Simulation summary

We ran optB88-vdW on ZrTiBr8 (P2) (remark: doubtful) and found that its hole mass (harmonic mean over directions) is 1.165 m_e.

We ran r²SCAN on Co₈Fe (I4/mmm, tetragonal) and found that its net magnetic moment is 1.89 μB per atom.

We ran LDA on a sheet of Hf2TiTe6 (C2/m) (2 layers) and found that its calculated band gap is 0.00 eV.

When C₃₄H₂₀N₂O₈ (P1̄, triclinic) is calculated with r²SCAN+rVV10, the mean Bader basin volume (C) is 9.4 Å³, the mean Bader basin volume (H) is 5.9 Å³, the mean Bader basin volume (O) is 18.1 Å³ and the mean Bader basin volume (N) is 11.0 Å³.

When half-Heusler PdSbTi (double counting: fixed, bands: r2scan, kelvin: 600) is calculated with r²SCAN+DMFT at 600 K with a fixed double counting, the magnetic ions' share of the states at the poorer edge of the gap by DMFT, taken as 0 if there is no gap or a wide band sets it is 0.00 %.

When Hf₃Re₂Tl (P4/mmm, tetragonal) is calculated with r²SCAN, the mean Bader charge (Hf) is 1.45 e, the mean Bader charge (Re) is -1.68 e and the mean Bader charge (Tl) is -0.99 e.

We ran r²SCAN on CRu₃Sc (Pm3̄m, cubic) and found that its unscreened plasma energy of free electrons is 4.36 eV, its lowest plasmon is 10.12 eV, its sunlight absorbed by an opaque piece is 49 %, its daylight through a 10 nm film is 20 % and its mean interband ε2 from 800 to 2500 nm is 21.

When Mg₂Ni₃Si Laves phase (uniaxial strain ∥ [0001]: -3%) is calculated with MS2, the density of states within about 0.2 eV of the Fermi level is 0.353 states/eV per atom.

We ran r²SCAN+rVV10 on the (010) surface of Mg4Te3S (Pmn21) (ending in Mg2Te2 over MgS, from the bulk band edges) and found that its surface ionization energy is 6.29 eV.

We ran r²SCAN+rVV10 on amorphous Hf₀.₅₇Al₀.₄₃O₁.₃₄₃N₀.₂₉₅ (remark: a learned potential made the glass) and found that its Cahill-Pohl minimum thermal conductivity at 300 K is 1.0 W/(m K), its Cahill-Pohl minimum thermal conductivity at high temperature is 1.2 W/(m K), its longitudinal speed of sound is 5.36 km/s and its transverse speed of sound is 2.87 km/s.

We ran r²SCAN on IrNi₂Sc₅ (I4/mcm, tetragonal) and found that its mean Bader charge (Sc) is 1.43 e, its mean Bader charge (Ni) is -1.85 e and its mean Bader charge (Ir) is -3.44 e.

We ran HSE06 + spin-orbit coupling on BiCuOSe (P4/nmm, tetragonal) and found that its undoped Seebeck coefficient (600 K) is -328 μV/K and its undoped Seebeck coefficient (900 K) is -253 μV/K.

When Au₂BaCaSb₂ (P3̄m1, trigonal) is calculated with HSE06, the calculated band gap with spin-orbit coupling is 0.00 eV.

When Ba₃Sb₂Sn₂ (C2/m, monoclinic) is calculated with r²SCAN+rVV10, the elastic constant (C44) is 36.0 GPa, the elastic constant (C55) is 19.9 GPa, the elastic constant (C66) is 9.4 GPa, the elastic constant (C15) is 15.1 GPa, the elastic constant (C25) is -3.4 GPa and the elastic constant (C35) is 1.1 GPa.

When AuI₄In (I4̄, tetragonal) is calculated with HSE06, the calculated least direct gap is 2.38 eV, the calculated band gap with spin-orbit coupling is 2.07 eV and the calculated least direct gap with spin-orbit coupling is 2.07 eV.

We ran r²SCAN+rVV10 on FrLiMnS2 (I-4m2) and found that its field gradient Vzz (Fr) is -10.3 ×10²¹ V/m², its field gradient's asymmetry (Fr) is 0.00, its field gradient Vzz (Li) is 0.021 ×10²¹ V/m², its field gradient's asymmetry (Li) is 0.01, its quadrupole coupling size (Li) is 0.020 MHz and its highest NQR line (Li) is 0.010 MHz.